Computed values

the hexagonal Ta₄AlC₃(0001)/mullite-type Bi₂Al₄O₉(100) interface was studied in r2SCAN+rVV10, where its shortest distance across equals 2.71 Å and its interface dipole equals 0.74 eV.